Computed values

LAK predicts that monoclinic Ca4Ir2PdPtZn2 (Cm) (remark: doubtful: it includes the strain energy of another functional's geometry) has a formation energy of -0.67 eV/atom.

r2SCAN meta-GGA predicts that cubic NbRe2Ti (Fm-3m) has a shear elastic modulus of 119 GPa and an E-modulus of 309 GPa.

r2SCAN meta-GGA gives a neutral Al vacancy in γ′-Ni3Al (Pm-3m) (Al-rich) a formation energy before relaxation of 3.72 eV and a total magnetic moment change ΔM of 1.6 μ_B.

r²SCAN+rVV10 predicts that K2Dy2NpSe6 (C2/m) has a mean Bader effective charge QB of K of 0.82 e, a mean Bader effective charge QB of Dy of 1.89 e, a mean Bader effective charge QB of Np of 1.92 e and a mean Bader effective charge QB of Se of -1.22 e.

r2SCAN meta-GGA gives rhombohedral Mn9Nb2Zr (R-3m) a largest sphere-integrated spin magnetic moment of 3.28 μ_B.

r²SCAN + spin-orbit coupling predicts that electrons in monoclinic Cl2Cs2H6O6Te (P2_1/c) has a max. power factor/τ (T = 300 K) of 3.6 ×10¹⁰ W/(m K² s), a max. power factor/τ (T = 600 K) of 7.9 ×10¹⁰ W/(m K² s) and a max. power factor/τ (T = 900 K) of 9.8 ×10¹⁰ W/(m K² s).

r²SCAN with HSE06 band edges gives antisite Ge on the Te sublattice in trigonal GeO6SrTe (P312) (in the growth that favours it most) (remark: further charges may be stable) a formation energy at the VBM for charge state -1 of 5.24 eV and a formation energy at the VBM for charge state -2 of 8.17 eV.

r2SCAN meta-GGA predicts that orthorhombic Al2Ga2O9Sb2 (Pbam) has a Vzz(Ga) of -5.56 ×10²¹ V/m², a Ga-site field-gradient asymmetry parameter of 0.41, a magnitude of the Ga quadrupole coupling constant of 23.0 MHz, a highest zero-field quadrupole resonance frequency of the Ga nuclei of 11.8 MHz, a Vzz(Al) of -0.69 ×10²¹ V/m² and an Al-site field-gradient asymmetry parameter of 0.71.

WC gives orthorhombic AuCo2Sn2 (Pmma) a net magnetic moment μ of 0.11 μB per atom.

HSE06 hybrid DFT predicts that an O vacancy in rhombohedral Li2NbO6Ta (R3) (site 9b at 0.05 0.34 0.78) (remark: further charges may be stable) has a transition level ε(+2/+1) measured from the VBM of 4.30 eV, a transition level ε(+2/+1) measured down from the CBM of 0.85 eV, a transition level ε(+1/0) measured from the VBM of 4.47 eV and a transition level ε(+1/0) measured down from the CBM of 0.68 eV.

r²SCAN with HSE06 band edges gives an Ag/AlP(110) stack (remark: this method failed a lab check: a barrier's change between two contacts on one III–V crystal; this method failed a lab check: a barrier's change between two nitrides or other such compounds on Si or Ge) a ΦBn of 0.88 eV and a ΦBp of 1.38 eV.

r²SCAN+rVV10 predicts that tetragonal Ag2CuPTe4 (I-4) has an average on-site IFC (Ag) of 53 N/m, an average on-site IFC (Cu) of 80 N/m, an average on-site IFC (P) of 152 N/m and an average on-site IFC (Te) of 112 N/m.